DFT (r2SCAN) gives amorphous SiO2/largely crystalline HfO2 with an oxide layer of 75% Tm and 25% Po (remark: a learned potential made the glass) a change in thickness on adding the layer of 2.666 Å and a per-cation energy referenced to the corresponding crystalline oxide of 0.044 eV.
DFT (r2SCAN) gives a-SiO₂/predominantly crystalline HfO₂ with an oxide dipole layer of V (remark: a learned potential made the glass) a change in thickness on adding the layer of 3.672 Å.
DFT (r2SCAN) gives a-SiO₂/(Ge,V)Ox/a-HfO₂ (Ge:V = 50:50 in the interlayer) (remark: a learned potential made the glass) a change in thickness on adding the layer of 3.21 Å and a per-cation energy referenced to the corresponding crystalline oxide of 0.047 eV.